Q: What does PBEsol give for HgCoS2 in P63/mmc?
A: The volume of the conventional unit cell is 141.5 Å³ and the number of atoms in the cell is 8.